CaZnAsI (R3̄m) by DFT-LDA → conventional cell volume (hexagonal axes) 617.7 Å³, number of formula units Z 6, volume per atom 25.74 Å³
La₄Rh₂Br₃ (R3̄m) by r2SCAN+D4 → cell volume (hexagonal axes, 27 atoms) 822.7 Å³, volume per atom 30.47 Å³